DFT results

| Compound | Symmetry | Method | Remark | Result |
|---|---|---|---|---|
| IrCo2Ag | No. 156 | PET-OMat-S (machine-learned potential) | - | unit-cell volume 54.66 Å³; number of formula units Z 1 |
| Cu2CrO2 | No. 164 | GGA-PBEsol | not the ground state | unit-cell volume (5 atoms) 54.16 Å³ |
| TiCr5Al2 | P-4m2 | OFR2 | - | volume of the unit cell (Z = 1) 98.57 Å³; volume per atom 12.32 Å³ |
| scheelite-type SrMoO4 | I41/a | r²SCAN+U | - | volume of the conventional unit cell 350.9 Å³; number of formula units Z 4 |
| Ge2BiSb3S8 | C222 | PET-MAD-S 1.6 (machine-learned potential) | - | unit-cell volume 659.9 Å³; number of atoms in the cell 28 |
| MgNi6Ga8 | No. 148 | r²SCAN+rVV10 | - | unit cell volume (hexagonal axes, Z = 3) 615.2 Å³ |
| Y2O3 | C2/m | PET-OMat-S (machine-learned potential) | - | volume of the conventional unit cell (Z = 2) 137.5 Å³ |
| InAl5N6 | No. 146 | SevenNet-l3i5 (machine-learned potential) | - | volume of the conventional unit cell (hexagonal axes) 409.7 Å³; number of formula units Z 3; volume per atom 11.38 Å³ |
| Lu6ZnIn2 | No. 189 | PET-OMat-S (machine-learned potential) | - | volume of the unit cell (9 atoms) 236.1 Å³ |
| TaSiAs | No. 129 | MACE-MPA-0 (machine-learned potential) | - | conventional cell volume (6 atoms) 97.23 Å³; volume per atom 16.20 Å³ |
| TaRu5 | No. 189 | r²SCAN | - | volume of the unit cell (6 atoms) 85.52 Å³; volume per atom 14.25 Å³ |
| Ta3In2Te6 | No. 155 | HSE | - | volume of the unit cell (hexagonal axes, Z = 3) 942.5 Å³ |
| Ni2GaSi3 | No. 115 | r²SCAN | - | cell volume V (Z = 1) 79.86 Å³; volume per atom 13.31 Å³ |
| RbAuF6 | No. 148 | HSE | - | cell volume V (hexagonal axes) 408.3 Å³; number of atoms in the cell 24; volume per atom 17.01 Å³ |
| Y2CoIr2Au | No. 12 | r²SCAN | - | cell volume V (Z = 2) 215.7 Å³ |
| Na2MnV2O7 | No. 113 | PBE+U | - | unit-cell volume 383.5 Å³; number of formula units Z 2 |